Q: What does r²SCAN give for Al₅Se₈ (F-43m)?
A: The E above hull is 84 meV per atom, the E_coh per atom is 3.82 eV/atom, the N(EF) is 0.61 per eV per atom, the band-structure Sommerfeld coefficient γ_band is 18.7 mJ/(mol K²) and the mass density is 4.47 g/cc.

Task: estimate the r²SCAN result for LiNpN2 (I41/amd).
Answer: E above hull 3 meV per atom, E_coh per atom 5.15 eV/atom, N(EF) 0.36 per eV per atom, band-structure Sommerfeld coefficient γ_band 3.36 mJ/(mol K²), mass density 8.68 g/cc and energy of formation including the spin-orbit interaction -1.314 eV/atom

Task: estimate the r²SCAN+U+rVV10 result for Co2RhCl8 (C2/m).
Answer: E above hull 38 meV per atom, N(EF) 0.19 per eV per atom, band-structure Sommerfeld coefficient γ_band 5.0 mJ/(mol K²) and mass density 3.51 g/cc

Task: estimate the r²SCAN result for Sr₃MgIn₁₂ (P4/mmm).
Answer: E above hull 82 meV per atom, E_coh per atom 2.56 eV/atom, N(EF) 0.39 per eV per atom, band-structure Sommerfeld coefficient γ_band 14.9 mJ/(mol K²) and mass density 6.27 g/cc

Q: What does r²SCAN give for Sc₂Fe₅SnB₂ (P4/mbm)?
A: The E above hull is 226 meV per atom, the E_coh per atom is 4.89 eV/atom, the N(EF) is 0.65 per eV per atom, the band-structure Sommerfeld coefficient γ_band is 15.3 mJ/(mol K²), the mass density is 6.57 g/cc and the energy of formation including the spin-orbit interaction is -0.184 eV/atom.

Q: What does r²SCAN give for HfCuGa2 (P4/mmm)?
A: The E above hull is 7 meV per atom, the E_coh per atom is 4.38 eV/atom, the N(EF) is 0.29 per eV per atom, the band-structure Sommerfeld coefficient γ_band is 2.72 mJ/(mol K²), the mass density is 10.14 g/cc and the energy of formation including the spin-orbit interaction is -0.396 eV/atom.

Q: What does r²SCAN+rVV10 give for Y8Si3Te4Se (R-3m)?
A: The E above hull is 0.0 meV per atom, the E_coh per atom is 5.36 eV/atom, the N(EF) is 0.27 per eV per atom, the band-structure Sommerfeld coefficient γ_band is 10.1 mJ/(mol K²), the mass density is 5.33 g/cc and the energy of formation including the spin-orbit interaction is -1.483 eV/atom.

Q: What does r²SCAN give for YPd₃Au₉ (C2/m)?
A: The E above hull is 52 meV per atom, the E_coh per atom is 3.90 eV/atom, the N(EF) is 0.31 per eV per atom, the band-structure Sommerfeld coefficient γ_band is 9.6 mJ/(mol K²), the mass density is 15.15 g/cc and the energy of formation including the spin-orbit interaction is -0.272 eV/atom.

Task: estimate the r²SCAN+rVV10 result for Ba₅As₉ (Fdd2).
Answer: E above hull 15 meV per atom, E_coh per atom 3.79 eV/atom, N(EF) 0.22 per eV per atom, band-structure Sommerfeld coefficient γ_band 7.4 mJ/(mol K²) and mass density 5.34 g/cc

Q: What does r²SCAN give for BaRh₂Zn₃ (P6/mmm)?
A: The E above hull is 40 meV per atom, the E_coh per atom is 3.28 eV/atom, the N(EF) is 0.25 per eV per atom, the band-structure Sommerfeld coefficient γ_band is 3.54 mJ/(mol K²) and the mass density is 7.91 g/cc.

Task: estimate the r²SCAN result for Sc₅Zn₂Bi (I4/mcm).
Answer: E above hull 13 meV per atom, E_coh per atom 3.62 eV/atom, N(EF) 0.71 per eV per atom, band-structure Sommerfeld coefficient γ_band 13.44 mJ/(mol K²), mass density 5.40 g/cc and energy of formation including the spin-orbit interaction -0.435 eV/atom

Q: What does r²SCAN give for CaMgAg (Pnma)?
A: The E above hull is 0.0 meV per atom, the E_coh per atom is 2.49 eV/atom, the N(EF) is 0.50 per eV per atom, the band-structure Sommerfeld coefficient γ_band is 3.51 mJ/(mol K²) and the mass density is 3.84 g/cc.

Q: What does r²SCAN give for Sc5Ni9Si7 (P-6)?
A: The E above hull is 11 meV per atom, the E_coh per atom is 5.33 eV/atom, the N(EF) is 0.32 per eV per atom, the band-structure Sommerfeld coefficient γ_band is 16.0 mJ/(mol K²) and the mass density is 5.52 g/cc.

Task: estimate the r²SCAN result for LaY₂PuS₄ (P2/m).
Answer: E above hull 5 meV per atom, E_coh per atom 5.70 eV/atom, N(EF) 0.58 per eV per atom, band-structure Sommerfeld coefficient γ_band 10.96 mJ/(mol K²), mass density 6.33 g/cc and energy of formation including the spin-orbit interaction -2.278 eV/atom

Task: estimate the r²SCAN result for ScNi₂Al (P6₃/mmc).
Answer: E above hull 80 meV per atom, E_coh per atom 4.77 eV/atom, N(EF) 0.77 per eV per atom, band-structure Sommerfeld coefficient γ_band 7.32 mJ/(mol K²) and mass density 5.55 g/cc

Task: estimate the r²SCAN result for Sc₃ZnN (R-3c).
Answer: E above hull 0.0 meV per atom, E_coh per atom 4.78 eV/atom, N(EF) 0.09 per eV per atom, band-structure Sommerfeld coefficient γ_band 1.10 mJ/(mol K²) and mass density 4.25 g/cc

Q: What does r²SCAN give for Y₃Au₄Zn₂ (Amm2)?
A: The E above hull is 9 meV per atom, the E_coh per atom is 4.02 eV/atom, the N(EF) is 0.58 per eV per atom, the band-structure Sommerfeld coefficient γ_band is 12.42 mJ/(mol K²), the mass density is 10.51 g/cc and the energy of formation including the spin-orbit interaction is -0.827 eV/atom.

Q: What does r²SCAN give for La₃Sc₇Pt₄ (C2/m)?
A: The E above hull is 80 meV per atom, the E_coh per atom is 5.29 eV/atom, the N(EF) is 1.07 per eV per atom, the band-structure Sommerfeld coefficient γ_band is 35.3 mJ/(mol K²), the mass density is 7.62 g/cc and the energy of formation including the spin-orbit interaction is -0.808 eV/atom.

Q: What does r²SCAN+rVV10 give for Y₂InAs (R-3m)?
A: The E above hull is 106 meV per atom, the E_coh per atom is 4.72 eV/atom, the N(EF) is 0.40 per eV per atom, the band-structure Sommerfeld coefficient γ_band is 3.80 mJ/(mol K²) and the mass density is 5.65 g/cc.

Q: What does r²SCAN give for Y₂Ni₃PdGe₄ (P-4m2)?
A: The E above hull is 7 meV per atom, the E_coh per atom is 4.92 eV/atom, the N(EF) is 0.52 per eV per atom, the band-structure Sommerfeld coefficient γ_band is 12.2 mJ/(mol K²) and the mass density is 7.65 g/cc.

Q: What does r²SCAN give for Sc₂OsZn (P4/mmm)?
A: The E above hull is 0.0 meV per atom, the E_coh per atom is 4.91 eV/atom, the N(EF) is 0.51 per eV per atom, the band-structure Sommerfeld coefficient γ_band is 4.80 mJ/(mol K²), the mass density is 8.17 g/cc and the energy of formation including the spin-orbit interaction is -0.491 eV/atom.

Q: What does r²SCAN give for VMo₃Ga₂C₂ (P3m1)?
A: The E above hull is 42 meV per atom, the E_coh per atom is 5.55 eV/atom, the N(EF) is 0.53 per eV per atom, the band-structure Sommerfeld coefficient γ_band is 9.92 mJ/(mol K²) and the mass density is 8.10 g/cc.

Task: estimate the r²SCAN result for HfZrGa6 (P4/mmm).
Answer: E above hull 47 meV per atom, E_coh per atom 4.06 eV/atom, N(EF) 0.40 per eV per atom, band-structure Sommerfeld coefficient γ_band 7.52 mJ/(mol K²), mass density 8.41 g/cc and energy of formation including the spin-orbit interaction -0.419 eV/atom

Q: What does r²SCAN give for Y₃Cu₃Zn (C2/m)?
A: The E above hull is 33 meV per atom, the E_coh per atom is 3.90 eV/atom, the N(EF) is 0.85 per eV per atom, the band-structure Sommerfeld coefficient γ_band is 14.00 mJ/(mol K²) and the mass density is 6.05 g/cc.

Q: What does r²SCAN give for YRh₂In (Fm-3m)?
A: The E above hull is 0.0 meV per atom, the E_coh per atom is 5.16 eV/atom, the N(EF) is 0.25 per eV per atom, the band-structure Sommerfeld coefficient γ_band is 2.36 mJ/(mol K²) and the mass density is 9.47 g/cc.

Task: estimate the r²SCAN result for SrRhSi₂ (P2₁/m).
Answer: E above hull 18 meV per atom, E_coh per atom 4.90 eV/atom, N(EF) 0.35 per eV per atom, band-structure Sommerfeld coefficient γ_band 3.28 mJ/(mol K²) and mass density 5.31 g/cc

Task: estimate the r²SCAN+rVV10 result for Nb₃WTe₆Se₂ (Imm2).
Answer: E above hull 51 meV per atom, E_coh per atom 4.61 eV/atom, N(EF) 0.37 per eV per atom, band-structure Sommerfeld coefficient γ_band 10.4 mJ/(mol K²), mass density 7.57 g/cc and energy of formation including the spin-orbit interaction -0.506 eV/atom

Task: estimate the r²SCAN+rVV10 result for AgInBi₂ (P4/mmm).
Answer: E above hull 155 meV per atom, E_coh per atom 2.61 eV/atom, N(EF) 0.38 per eV per atom, band-structure Sommerfeld coefficient γ_band 3.60 mJ/(mol K²), mass density 10.03 g/cc and energy of formation including the spin-orbit interaction 0.131 eV/atom

Q: What does r²SCAN give for Y₄PtZn (F-43m)?
A: The E above hull is 26 meV per atom, the E_coh per atom is 4.55 eV/atom, the N(EF) is 0.80 per eV per atom, the band-structure Sommerfeld coefficient γ_band is 11.28 mJ/(mol K²), the mass density is 6.62 g/cc and the energy of formation including the spin-orbit interaction is -0.606 eV/atom.

Q: What does r²SCAN give for Ca2Au3Ga4Al (P-4m2)?
A: The E above hull is 21 meV per atom, the E_coh per atom is 3.53 eV/atom, the N(EF) is 0.39 per eV per atom, the band-structure Sommerfeld coefficient γ_band is 9.2 mJ/(mol K²), the mass density is 8.16 g/cc and the energy of formation including the spin-orbit interaction is -0.606 eV/atom.

Q: What does r²SCAN give for La3Co4Ni2 (C2/m)?
A: The E above hull is 95 meV per atom, the E_coh per atom is 4.48 eV/atom, the N(EF) is 0.56 per eV per atom, the band-structure Sommerfeld coefficient γ_band is 11.88 mJ/(mol K²) and the mass density is 7.23 g/cc.

Q: What does r²SCAN give for Sr₂IrPdGa₄ (Amm2)?
A: The E above hull is 37 meV per atom, the E_coh per atom is 3.91 eV/atom, the N(EF) is 0.47 per eV per atom, the band-structure Sommerfeld coefficient γ_band is 8.80 mJ/(mol K²), the mass density is 7.23 g/cc and the energy of formation including the spin-orbit interaction is -0.635 eV/atom.